The (10-1) surface of Y8AlSi2O16(AsO4) (P1) was studied in r2SCAN, where its surface energy equals 1.2 J/m2.